Simulation summary

Heusler Co2VSi by r²SCAN with the RPA's correction -> RPA-corrected mean E_vac for a set of vacancies 0.50 eV